r2SCAN+U shifted to the HSE06 gap run on monoclinic NiTaO₄ (P2/c, No. 13) finished: calculated E_onset − Eg = 0.33 eV, direct-transition absorption onset at α = 10 × 10⁴ cm⁻¹ = 1.95 eV, direct-transition absorption coefficient α(589 nm) = 20 per μm, η_max of an ideal 0.5 μm thick solar cell (direct transitions only) = 19.7 %
r2SCAN shifted to the HSE06 gap run on orthorhombic LiBaAgS₂ (Cmme, No. 67) finished: calculated E_onset − Eg = 0.23 eV, direct-transition absorption onset at α = 10 × 10⁴ cm⁻¹ = 3.59 eV, direct-transition absorption coefficient α(589 nm) = 0.00 per μm, η_max of an ideal 0.5 μm thick solar cell (direct transitions only) = 11.3 %